hexagonal TaHgS2 in P6_3/mmc by r2SCAN+rVV10 → photon-energy span of the optically clear window above the lowest-lying plasmon mode 0.00 eV, bandwidth of hyperbolic dispersion 0.13 eV, chroma C* 8, color coordinate L* 56, a* value 4, b* -7
orthorhombic GaMgCaN in Pmmn by r2SCAN+rVV10 → photon-energy span of the optically clear window above the lowest-lying plasmon mode 0.00 eV, bandwidth of hyperbolic dispersion 1.13 eV, chroma C* 2, color coordinate L* 77, a* value -2, b* 0.00
monoclinic ThSr2S3 in C2/m by r2SCAN → photon-energy span of the optically clear window above the lowest-lying plasmon mode 0.00 eV, bandwidth of hyperbolic dispersion 0.00 eV, chroma C* 10, color coordinate L* 44, a* value -8, b* -6
orthorhombic HgI3 in Pmmn by r2SCAN+D4 → photon-energy span of the optically clear window above the lowest-lying plasmon mode 0.17 eV, bandwidth of hyperbolic dispersion 1.44 eV, chroma C* 16, color coordinate L* 42, a* value 4, b* -16
orthorhombic MoI2F6 in Fmmm by r2SCAN → photon-energy span of the optically clear window above the lowest-lying plasmon mode 1.27 eV, bandwidth of hyperbolic dispersion 2.76 eV, chroma C* 2, color coordinate L* 65, a* value 2, b* 0.00
rhombohedral Re2Sr2O3N3 in R-3m by r2SCAN → photon-energy span of the optically clear window above the lowest-lying plasmon mode 0.00 eV, bandwidth of hyperbolic dispersion 0.90 eV, chroma C* 36, color coordinate L* 70, a* value -8, b* 35
cubic ZnCdLi2 in F-43m by r2SCAN+rVV10 → photon-energy span of the optically clear window above the lowest-lying plasmon mode 0.00 eV, bandwidth of hyperbolic dispersion 0.00 eV, chroma C* 25, color coordinate L* 95, a* value -8, b* 24
cubic MgLi2Sb in F-43m by r2SCAN → photon-energy span of the optically clear window above the lowest-lying plasmon mode 0.00 eV, bandwidth of hyperbolic dispersion 0.00 eV, chroma C* 36, color coordinate L* 62, a* value 36, b* -6
orthorhombic BaLiPo3 in Cmcm by r2SCAN+rVV10 → photon-energy span of the optically clear window above the lowest-lying plasmon mode 0.00 eV, bandwidth of hyperbolic dispersion 2.14 eV, chroma C* 46, color coordinate L* 80, a* value -2, b* 46
cubic CuSeS in P2_13 by r2SCAN → photon-energy span of the optically clear window above the lowest-lying plasmon mode 0.00 eV, bandwidth of hyperbolic dispersion 0.00 eV, chroma C* 21, color coordinate L* 55, b* -19, plasma energy (minimum over polarisation directions) 3.96 eV
hexagonal Pt3Li5B in P-62m by r2SCAN → photon-energy span of the optically clear window above the lowest-lying plasmon mode 0.17 eV, bandwidth of hyperbolic dispersion 0.18 eV, chroma C* 12, color coordinate L* 76, a* value -4, b* 11
Y2BiO2 in I4/mmm by r2SCAN+rVV10 → photon-energy span of the optically clear window above the lowest-lying plasmon mode 0.41 eV, bandwidth of hyperbolic dispersion 1.97 eV, chroma C* 48, color coordinate L* 70, a* value 25, b* 41